triclinic lithium niobium oxide (Li11Nb12O36) (P1) / DFT (r2SCAN) / mass density: 4.60 g/cm^3 / E_hull (compound itself excluded from the hull): 29 meV per atom / cohesive energy per atom: 6.09 eV/atom
RuV4S8 (P63/mmc) / DFT (r2SCAN) / mean atoms-in-molecules (AIM) charge on Ru: 0.73 e / mean atoms-in-molecules (AIM) charge on V: 1.43 e / mean atoms-in-molecules (AIM) charge on S: -0.81 e
orthorhombic intermetallic Nb3CuAu2Zn6 (Cmmm) / CHGNet 0.3.0 (machine-learned potential) / frequency of the lowest Γ-point optical mode (negative values denote imaginary frequencies): 40.72 cm-1
orthorhombic scandium cobalt germanide (ScCoGe) (Pnma), (101) surface / DFT (r2SCAN) (remark: on (101), nearest to Co) / DFT-r2SCAN energy of side-by-side CH4 dissociation products: -0.45 eV
Ru(0001) deposited on anatase-type TiO2(001) / r2SCAN+rVV10 (remark: this method failed a lab check: a work of adhesion's change between two substrates) / ideal work of separation (W_sep): 1.54 J m-2 / work of adhesion (capped at twice the metal surface energy): 1.54 J m-2 / contact angle θ: 122 deg
triclinic PbV2(P2O7)2 (P-1) / r2SCAN+U / valence-band effective DOS at 300 K: 2.3e+20 cm^-3 / VB1–VB2 splitting in the spin channel of the VBM: 0.12 eV / absolute energy difference between the majority- and minority-spin VBMs: 1.87 eV
MgZrIrIn (F-43m), Sn on In's site / DD-RSH-CAM / (0/+1) defect level above the top of the valence band: 0.90 eV / (0/+1) defect level below the bottom of the conduction band: 0.01 eV
rhombohedral silver manganese fluoride (Ag6MnF12) (R-3), (11-20) surface / DFT (r2SCAN) / γ_surf: 0.30 J m-2